Computed values

optPBE-vdW gives Ba1 N2 Ti1 in P4/nmm a unit cell volume (8 atoms) of 129.7 Å³.

r2SCAN gives Ba1 Ga1 Sr2 in P4/mmm a cell volume V of 174.9 Å³ and a number of atoms in the cell of 4.